Calculated properties

Calculations on NiPd<sub>2</sub>Pt<sub>9</sub> (P4/mmm) with r²SCAN yield a nearest neighbours (Ni–Pt) of 2.70 Å, a nearest neighbours (Pt–Pt) of 2.70 Å and a nearest neighbours (Pd–Pt) of 2.76 Å.
Calculations on yavapaiite-type BaGe(PO<sub>4</sub>)<sub>2</sub> with r²SCAN yield a nearest neighbours (P–O) of 1.51 Å, a nearest neighbours (Ge–O) of 1.83 Å and a nearest neighbours (Ba–O) of 2.77 Å.
Calculations on CaRh<sub>6</sub>Bi<sub>4</sub> (P-6m2) with r²SCAN yield a nearest neighbours (Rh–Bi) of 2.65 Å and a nearest neighbours (Ca–Bi) of 3.26 Å.
Calculations on Zr<sub>3</sub>Cu<sub>4</sub>Ga<sub>4</sub> (Immm) with r²SCAN yield a nearest neighbours (Cu–Ga) of 2.42 Å, a nearest neighbours (Zr–Ga) of 2.81 Å and a nearest neighbours (Zr–Cu) of 2.89 Å.
With r²SCAN, we obtain for Pd<sub>8</sub>GaSb<sub>2</sub> (Immm) a nearest neighbours (Pd–Ga) of 2.58 Å and a nearest neighbours (Pd–Sb) of 2.63 Å.
Calculations on CaPbTi<sub>2</sub>O<sub>6</sub> (Amm2) with r²SCAN yield a nearest neighbours (Ti–O) of 1.75 Å, a nearest neighbours (Pb–O) of 2.36 Å and a nearest neighbours (Ca–O) of 2.37 Å.
Calculations on MnPd<sub>7</sub>Bi<sub>2</sub>As<sub>2</sub> (I4/mmm) with r²SCAN yield a nearest neighbours (Pd–As) of 2.44 Å, a nearest neighbours (Mn–Pd) of 2.79 Å, a nearest neighbours (Pd–Pd) of 2.79 Å and a nearest neighbours (Pd–Bi) of 2.82 Å.
With r²SCAN, we obtain for SrBi<sub>7</sub>Ti<sub>6</sub>O<sub>24</sub> (P1) a nearest neighbours (Ti–O) of 1.75 Å, a nearest neighbours (Bi–O) of 2.19 Å and a nearest neighbours (Sr–O) of 2.52 Å.
Calculations on Hf4CoSi (P4/mcc) with r²SCAN yield a nearest neighbours (Co–Co) of 2.64 Å, a nearest neighbours (Si–Si) of 2.64 Å and a nearest neighbours (Hf–Co) of 2.68 Å.
With r²SCAN+rVV10, we obtain for Rb<sub>3</sub>Ag<sub>2</sub>CaCl<sub>9</sub> (P-3m1) a nearest neighbours (Ag–Cl) of 2.52 Å, a nearest neighbours (Ca–Cl) of 2.65 Å and a nearest neighbours (Rb–Cl) of 3.61 Å.
Calculations on rhodochrosite (MnCO3) (R-3c) with r²SCAN+U yield a nearest neighbours (C–O) of 1.29 Å and a nearest neighbours (Mn–O) of 2.20 Å.
Calculations on Zr<sub>3</sub>Fe<sub>7</sub>ZnAl (R3m) with r²SCAN yield a nearest neighbours (Fe–Fe) of 2.43 Å, a nearest neighbours (Fe–Zn) of 2.53 Å, a nearest neighbours (Zr–Fe) of 2.82 Å, a nearest neighbours (Fe–Al) of 2.85 Å and a nearest neighbours (Zr–Zn) of 2.91 Å.
With r²SCAN+rVV10, we obtain for NaCuSbTe<sub>3</sub> (P2<sub>1</sub>/m) a nearest neighbours (Cu–Cu) of 2.56 Å, a nearest neighbours (Cu–Te) of 2.59 Å, a nearest neighbours (Sb–Te) of 2.99 Å and a nearest neighbours (Na–Te) of 3.27 Å.
Calculations on FeNi (P-6m2) with r²SCAN yield a nearest neighbours (Fe–Fe) of 2.50 Å and a nearest neighbours (Ni–Ni) of 2.50 Å.
With r²SCAN, we obtain for EuPd(IO<sub>3</sub>)<sub>4</sub> (P1) a nearest neighbours (I–O) of 1.80 Å, a nearest neighbours (Pd–O) of 2.02 Å and a nearest neighbours (Eu–O) of 2.51 Å.
With r²SCAN, we obtain for Mg<sub>3</sub>RhPt<sub>2</sub> (P-3m1) a nearest neighbours (Mg–Pt) of 2.67 Å and a nearest neighbours (Mg–Rh) of 2.67 Å.